DFT results

r2SCAN predicts that silicon diselenide in #122 has a c44 of 29.22 GPa, an isotropic Poisson ratio (VRH) of 0.215, a longitudinal wave velocity of the polycrystalline aggregate of 3.502 km s⁻¹, an isotropic aggregate VS of 2.110 km s⁻¹ and a θD^el of 233.2 K.